First-principles data

As4 Cd1 Ga2 Si1 (space group No. 121) by DFT-PBEsol → lowest optical phonon at the zone centre (negative if imaginary) 56.70 cm⁻¹
Y2Ir2Zn (space group Immm) by DFT-PBEsol → volume 19.4 Å³ per atom